Calculated properties

[r²SCAN] RbNaNpO4 in I4mm: me* in the ab plane = 1.6 mₑ
[r2SCAN+U] In2TiF6 in P-3m1: me* in the ab plane = 13 mₑ, c-axis electron effective mass = 25 mₑ
[r²SCAN] AcBiPa2O8 in Pmmm: me* along b = 1.3 mₑ, electron effective mass along [100] = 1.5 mₑ, c-axis electron effective mass = 1.5 mₑ
[r2SCAN+rVV10] Sr5P4 in Cmce: c-axis electron effective mass = 0.72 mₑ, me* along b = 0.90 mₑ, electron effective mass along [100] = 9.9 mₑ
[r²SCAN] LaAlGe2O7 in P21/c: me* along b = 0.40 mₑ, electron effective mass along a direction 2° from [001] = 0.43 mₑ, electron effective mass at 2° from the normal to the bc plane = 0.49 mₑ
[r2SCAN+U] Sr2CoRuO6 in C2/m: electron effective mass along [100] = 0.85 mₑ, me* along b = 4.2 mₑ, out-of-plane (⊥ ab) electron effective mass m* = 24 mₑ
[r2SCAN+rVV10] Ba2GaAsTe5 in Cmc21: electron effective mass along [100] = 0.14 mₑ, c-axis electron effective mass = 0.31 mₑ, me* along b = 0.67 mₑ
[r2SCAN+rVV10] Rb3KNp2Se6 in C2/m: me* along b = 6.5 mₑ
[r²SCAN] Li4SmDy3S8 in R-3m: me* in the ab plane = 0.48 mₑ, c-axis electron effective mass = 0.60 mₑ
[r2SCAN+rVV10] MnAt2 in P-3m1: me* in the ab plane = 1.5 mₑ, c-axis electron effective mass = 16 mₑ
[r²SCAN] Cu2In2Se3S in C2: c-axis electron effective mass = 0.054 mₑ, me* along b = 0.056 mₑ, effective electron mass along a* = 0.057 mₑ
[r2SCAN+rVV10] Rb4ScPu3S8 in R-3m: me* in the ab plane = 6.3 mₑ
[r2SCAN+rVV10] Ba3U2VS9 in P-3m1: me* in the ab plane = 3.7 mₑ
[r2SCAN+rVV10] C9H5AsS2 in P21/c: me* along b = 1.0 mₑ, electron effective mass along a direction 11° from [101] = 8.6 mₑ, electron effective mass along a direction 13° from [10−1] = 17 mₑ
[r2SCAN+U] Zn3Mn6O16 in P21: me* along b = 13 mₑ, electron effective mass along a direction 6° from [101] = 22 mₑ, electron effective mass along a direction 6° from [10−1] = 26 mₑ
[r2SCAN+rVV10] Tl2PuI2Br4 in Immm: c-axis electron effective mass = 9.0 mₑ, me* along b = 22 mₑ, electron effective mass along [100] = 24 mₑ